First-principles data

At the DFT-PBEsol level, MoInZn2 in P4/mmm shows a cell volume (4 atoms) of 67.31 Å³.
According to DFT-r2SCAN, ScMo2CN2 in P63/mmc has a unit cell volume (Z = 2) of 124.3 Å³.
At the DFT-r2SCAN level, SnC2Si13 in P-42m shows a cell volume V of 287.2 Å³ and a number of formula units Z of 1.
According to DFT-r2SCAN, CaMgBiH in P4/nmm has a conventional cell volume (8 atoms) of 176.3 Å³ and a volume per atom of 22.03 Å³.
At the SevenNet-0 (machine-learned potential) level, Pb3ZrTi2O9 in P4mm (remark: doubtful: it relaxed to a cell whose proportions differ from the given one's by over 8%) shows a unit cell volume (15 atoms) of 213.5 Å³.
According to DFT-PBEsol, MnIr in Pmma (remark: not the ground state; doubtful) has a conventional cell volume (4 atoms) of 48.83 Å³.
At the HSE06+D3 level, TlGaO2(OH)2 in Pnma shows a unit-cell volume of 303.4 Å³ and a number of formula units Z of 4.
At the rigid-ion Morse (force field) level, BaCaZr2O6 in Fm-3m shows a unit-cell volume of 576.8 Å³ and a number of formula units Z of 4.
At the DFT-HSE06 level, ThSnS3 in P21/m shows a unit-cell volume of 251.0 Å³ and a number of formula units Z of 2.
At the DFT-r2SCAN level, Lu5Pb3Ge in C2/m shows a conventional cell volume of 951.1 Å³, a number of formula units Z of 4 and a volume per atom of 26.42 Å³.
According to r2SCAN+rVV10, KSb in P21/c has a unit-cell volume of 599.5 Å³, a number of atoms in the cell of 16 and a volume per atom of 37.47 Å³.
According to DFT-HSE06, TiNb5 in C2/m has a cell volume V (12 atoms) of 212.4 Å³ and a volume per atom of 17.70 Å³.
At the DFT-r2SCAN level, Na3YO3 in Pm-3m shows a cell volume (Z = 1) of 100.0 Å³.
According to SCAN+rVV10, Ti2SSe2Te in P3m1 has a unit cell volume of 138.1 Å³ and a number of formula units Z of 1.
According to DFT-HSE06, Fr3RbCu4 in Pmmm has a conventional cell volume (Z = 1) of 348.5 Å³.
According to WC, In4P3Sb in Amm2 has a unit cell volume of 439.7 Å³ and a number of formula units Z of 2.
At the CHGNet 0.3.0+D3(BJ) (machine-learned potential) level, Sb2Te3 in R-3m shows a unit cell volume (hexagonal axes) of 474.3 Å³, a number of formula units Z of 3 and a volume per atom of 31.62 Å³.
At the DFT-r2SCAN level, Cd3HgZn2S6 in Cm shows a unit cell volume of 563.3 Å³ and a number of formula units Z of 2.
According to DFT-r2SCAN, TaVW2B6 in I41md has a unit cell volume of 369.6 Å³ and a number of atoms in the cell of 40.
At the r2SCAN+rVV10 level, Mg5BeNiS8 in Immm shows a unit cell volume (Z = 2) of 517.6 Å³.
At the r2SCAN+rVV10 level, Cu2TiSeO6 in P6322 shows a conventional cell volume (20 atoms) of 220.4 Å³.
At the DFT-PBE level, CdZnS2 in P3m1 shows a unit-cell volume of 92.24 Å³, a number of formula units Z of 1 and a volume per atom of 23.06 Å³.
According to PBE+D3(BJ), CuInO2 in P4mm has a unit cell volume (Z = 1) of 48.50 Å³.
According to SevenNet-l3i5 (machine-learned potential), HfTi3O8 in Cmmm has a cell volume V of 268.6 Å³, a number of formula units Z of 2 and a volume per atom of 11.19 Å³.
At the DFT-PBEsol level, NbVN2 in P-6m2 shows a unit-cell volume (4 atoms) of 37.76 Å³.
According to DFT-PBEsol, LaZnGa in Ima2 has a unit cell volume of 259.7 Å³, a number of atoms in the cell of 12 and a volume per atom of 21.64 Å³.
According to PET-OMat-S (machine-learned potential), CoTe in P63/mmc has a conventional cell volume of 69.96 Å³ and a number of formula units Z of 2.
At the r2SCAN+D3(BJ)-ATM level, Sc2AgCu in Cmcm shows a unit cell volume of 291.8 Å³ and a number of formula units Z of 4.
At the r2SCAN+rVV10 level, NbTiB4 in P6/mmm shows a unit cell volume (Z = 1) of 52.97 Å³.
According to SevenNet-0 (machine-learned potential), CuGaO2 in Fdd2 has a cell volume of 388.3 Å³ and a number of atoms in the cell of 32.
According to vdW-DF2, Hg3PbTe4 in Pm-3m has a volume of the conventional unit cell of 280.0 Å³ and a number of atoms in the cell of 8.
At the DFT-PBEsol level, Zr2Ta2CN3 in Imm2 shows a volume of the unit cell of 187.3 Å³, a number of formula units Z of 2 and a volume per atom of 11.70 Å³.